Simulation summary

Formula & Symmetry & Theory & Cell volume [Å³] & Number of formula units Z \\
\hline
Zn2La5Te & No. 140 & r2SCAN & 984.0 & 4 \\